First-principles data

According to hybrid DFT (HSE06), GaAl5N6 in P31m has a theoretical band gap E_g of 5.2 eV.
At the HISS level, TlGeSbBr6 in P312 shows a theoretical band gap E_g of 3.0 eV.
According to r²SCAN+D3(BJ), Na2CdPbS2Se2 in Fmm2 has a theoretical band gap E_g of 0.6 eV.
According to hybrid DFT (HSE06), BaTb2PdO5 in Pnma (remark: 4f levels left out) has a theoretical band gap E_g of 3.4 eV.